DFT (PBE) run on Li₂NaBN₂ (space group P4₂/mnm) finished: total magnetic moment = 0.00 μB/formula unit
r2SCAN meta-GGA run on ScFeGa₄Al intermetallic (space group P4/mmm) finished: total magnetic moment = 0.00 μB/formula unit
r2SCAN meta-GGA run on Ba₃SrNd₂Zn₁₂ intermetallic (space group Imm2) (remark: 4f moments left out) finished: total magnetic moment = 0.00 μB/formula unit
r2SCAN meta-GGA run on Na2PtCuAl4Ge2 (space group P4mm) finished: total magnetic moment = 0.00 μB/formula unit
r2SCAN meta-GGA run on zinc zirconium nitride ZnZrN₂ (space group Pna2₁) finished: total magnetic moment = 0.00 μB/formula unit
r2SCAN meta-GGA run on Ta2VIr3Ge3 (space group Imm2) finished: total magnetic moment = 0.00 μB/formula unit
r2SCAN meta-GGA run on zirconium titanium nickel arsenide ZrTi₂Ni₃As (space group Pmm2) (remark: the magnetic order is undecided) finished: total magnetic moment = 0.89 μB/formula unit
HSEsol run on lithium barium antimonide LiBaSb (space group P6₃/mmc) finished: total magnetic moment = 0.00 μB/formula unit
LAK run on FeCo₂Pt intermetallic (space group P6̄m2) (remark: another spin order may be lower) finished: total magnetic moment = 6.83 μB/formula unit
r2SCAN meta-GGA run on cobalt manganese nickel boride Co₂MnNiB₂ (space group Fmm2) (remark: another spin order may be lower) finished: total magnetic moment = 6.48 μB/formula unit
r2SCAN meta-GGA run on potassium thallium gallium oxide K₂TlGaO₄ (space group I4̄) finished: total magnetic moment = 0.00 μB/formula unit
HSE06 hybrid DFT run on copper tungsten oxide Cu₂WO₅ (space group C2/m) (remark: doubtful) finished: total magnetic moment = 0.01 μB/formula unit